DFT results

Task: estimate the r²SCAN+rVV10 result for C7H7NO5U [P-1].
Answer: G 10.9 GPa, Young's modulus E 27.3 GPa, Poisson's ratio σ 0.26, mass density 3.27 g cm⁻³, incompressibility K 16.4 GPa and universal elastic anisotropy (AU) 2.7

Task: estimate the r²SCAN+U result for orthorhombic Sr4Fe6O13 [Iba2].
Answer: G 57.9 GPa, Young's modulus E 151 GPa, Poisson's ratio σ 0.30, mass density 5.09 g cm⁻³, incompressibility K 123 GPa and universal elastic anisotropy (AU) 0.73

Q: What does r²SCAN+U give for triclinic In3WO7 [P1]?
A: The G is 70.8 GPa, the Young's modulus E is 187 GPa, the Poisson's ratio σ is 0.32, the mass density is 7.94 g cm⁻³, the incompressibility K is 172 GPa and the universal elastic anisotropy (AU) is 0.52.

Task: estimate the r²SCAN result for orthorhombic SrFe2OS2 [Pmmn].
Answer: G 32 GPa and Young's modulus E 82 GPa

Task: estimate the r²SCAN result for orthorhombic Ba2CuGa3 [Pmm2].
Answer: G 20.0 GPa, Young's modulus E 51.7 GPa, Poisson's ratio σ 0.29, mass density 5.45 g cm⁻³, incompressibility K 40.8 GPa and universal elastic anisotropy (AU) 0.22

Task: estimate the r²SCAN+rVV10 result for monoclinic Sn3Se2S2 [C2/m].
Answer: G 18.9 GPa, Young's modulus E 48.2 GPa, Poisson's ratio σ 0.27, mass density 5.34 g cm⁻³, incompressibility K 29.6 GPa and universal elastic anisotropy (AU) 2.1

Task: estimate the r²SCAN+U result for La4CuMn3O12 [P-1].
Answer: G 63.9 GPa, Young's modulus E 170 GPa, Poisson's ratio σ 0.33, mass density 6.81 g cm⁻³, incompressibility K 163 GPa and universal elastic anisotropy (AU) 0.26

Q: What does r²SCAN give for Th4NSe3 [Cmmm]?
A: The G is 45 GPa and the Young's modulus E is 118 GPa.

Task: estimate the r²SCAN+rVV10 result for tetragonal Sr4SiAs4 [P4_2/nmc].
Answer: G 29.8 GPa, Young's modulus E 74.0 GPa, Poisson's ratio σ 0.24, mass density 4.39 g cm⁻³, incompressibility K 47.9 GPa and universal elastic anisotropy (AU) 0.23

Q: What does r²SCAN give for Ba3PdIn [C2/m]?
A: The G is 8.3 GPa, the Young's modulus E is 21.8 GPa, the Poisson's ratio σ is 0.31, the mass density is 5.11 g cm⁻³, the incompressibility K is 19.0 GPa and the universal elastic anisotropy (AU) is 0.97.

Q: What does r²SCAN give for rhombohedral Ba2Pd6SiB [R-3m]?
A: The G is 18.0 GPa, the Young's modulus E is 51.0 GPa, the Poisson's ratio σ is 0.42, the mass density is 8.28 g cm⁻³, the incompressibility K is 102 GPa and the universal elastic anisotropy (AU) is 0.77.

Q: What does r²SCAN+rVV10 give for 1T-SnSe2?
A: The G is 20 GPa and the Young's modulus E is 49 GPa.

Q: What does r²SCAN give for orthorhombic Ca2RuZn2 [Immm]?
A: The G is 13.3 GPa, the Young's modulus E is 36.6 GPa, the Poisson's ratio σ is 0.38, the mass density is 4.81 g cm⁻³, the incompressibility K is 49.6 GPa and the universal elastic anisotropy (AU) is 30.

Q: What does r²SCAN give for LaLu(CN2)3 [R3c]?
A: The G is 18 GPa and the Young's modulus E is 51 GPa.

Task: estimate the r²SCAN+rVV10 result for CdBiSb [P1].
Answer: G 15.6 GPa, Young's modulus E 42.8 GPa, Poisson's ratio σ 0.37, mass density 8.82 g cm⁻³, incompressibility K 56.7 GPa and universal elastic anisotropy (AU) 2.4

Task: estimate the r²SCAN result for monoclinic PrCoC2 [Cc].
Answer: G 85.8 GPa, Young's modulus E 219 GPa, Poisson's ratio σ 0.28, mass density 7.06 g cm⁻³, incompressibility K 164 GPa and universal elastic anisotropy (AU) 0.21

Q: What does r²SCAN give for tetragonal Ir2NbAl [P4/mmm]?
A: The G is 142 GPa, the Young's modulus E is 362 GPa, the Poisson's ratio σ is 0.27, the mass density is 14.3 g cm⁻³, the incompressibility K is 266 GPa and the universal elastic anisotropy (AU) is 0.16.

Task: estimate the r²SCAN result for rhombohedral NiSc7Br12 [R-3].
Answer: G 19 GPa and Young's modulus E 46 GPa

Q: What does r²SCAN give for Y3Zn4Si4 [Immm]?
A: The G is 63.5 GPa, the Young's modulus E is 156 GPa, the Poisson's ratio σ is 0.23, the mass density is 5.28 g cm⁻³, the incompressibility K is 94.2 GPa and the universal elastic anisotropy (AU) is 0.08.

Q: What does r²SCAN give for trigonal Ba3SnTa2O9 [P-3m1]?
A: The G is 45.5 GPa, the Young's modulus E is 121 GPa, the Poisson's ratio σ is 0.32, the mass density is 7.43 g cm⁻³, the incompressibility K is 113 GPa and the universal elastic anisotropy (AU) is 0.33.

Q: What does r²SCAN give for YMnFeO4 [P21/c]?
A: The G is 54 GPa and the Young's modulus E is 143 GPa.

Task: estimate the r²SCAN result for rhombohedral MgMo6S8 [R-3].
Answer: G 20.2 GPa, Young's modulus E 55.4 GPa, Poisson's ratio σ 0.37, mass density 5.20 g cm⁻³, incompressibility K 68.1 GPa and universal elastic anisotropy (AU) 7.1

Q: What does r²SCAN+rVV10 give for Ba6PtP2 [C2/m]?
A: The G is 5.8 GPa, the Young's modulus E is 15.3 GPa, the Poisson's ratio σ is 0.33, the mass density is 4.14 g cm⁻³, the incompressibility K is 14.1 GPa and the universal elastic anisotropy (AU) is 3.7.

Task: estimate the r²SCAN result for perovskite CaRhO3 [Pnma].
Answer: G 76.0 GPa, Young's modulus E 201 GPa, Poisson's ratio σ 0.32, mass density 5.63 g cm⁻³, incompressibility K 184 GPa and universal elastic anisotropy (AU) 0.33